First-principles data

formula  space group  functional  result
Zn₂Be₄SeS₅  P1, triclinic  r2SCAN+rVV10  unit cell volume 195.8 Å³; number of formula units Z 1
SiW₂AlC₂  P6₃/mmc, hexagonal  r2SCAN  volume of the conventional unit cell (12 atoms) 136.9 Å³; volume per atom 11.40 Å³
Cs2NaAt3  P-3m1  r2SCAN  conventional cell volume 318.7 Å³; number of atoms in the cell 6
MnPdGe  Pnma  r2SCAN  volume of the unit cell (Z = 4) 185.5 Å³
LiBa4W2N7  P2/c  r2SCAN+rVV10  unit cell volume 1021 Å³; number of atoms in the cell 56
BaSrNiAsO₆  F-43m, cubic  PET-MAD-S 1.6 (machine-learned potential)  cell volume 465.3 Å³; number of atoms in the cell 40
chalcopyrite magnesium germanium diphosphide  -  SevenNet-0 (machine-learned potential)  volume of the conventional unit cell (Z = 4) 362.0 Å³
sodium octahydridotriborate (NaB₃H₈)  Pmn2₁, orthorhombic  r2SCAN+rVV10  unit cell volume 192.2 Å³; number of atoms in the cell 24; volume per atom 8.010 Å³